Calculated properties

DFT-r2SCAN run on SrZnSi (P63/mmc) finished: mean Bader basin volume V_Bader of Sr = 19.8 Å3, mean Bader basin volume V_Bader of Zn = 20.8 Å3, mean Bader basin volume V_Bader of Si = 30.9 Å3